crystal; space group; method; ΔH_f [eV atom⁻¹]; observed
UAs2; P4/nmm; r2SCAN+rVV10; -0.88; formation enthalpy -252 kJ/mol (298 K)